PoSbBr (space group P3m1), sheet, 1 layer / LDA / cleaving energy: 0.4 J/m^2
monoclinic AlNbO4, titanium substituting for niobium (TiNb) / r2SCAN with HSE06 band edges / unpaired-spin count for q = +2: 1 / unpaired-spin count for q = +1: 0.00 / unpaired-spin count for q = 0: 1 / unpaired-spin count for q = -1: 0.00